DFT results

| Crystal | Symmetry | Theory | Energy above hull (E_hull) [meV per atom] | Cohesive energy E_c [eV per atom] | N(E_F) [per eV per atom] | Bare Sommerfeld coefficient [mJ/(mol K²)] | D_calc [g/cm^3] | SOC-corrected formation energy [eV per atom] |
|---|---|---|---|---|---|---|---|---|
| hexagonal tantalum tin boride Ta4SnB3 | P6_3/mmc | r²SCAN | 102 | 7.29 | 0.22 | 4.08 | 12.89 | -0.588 |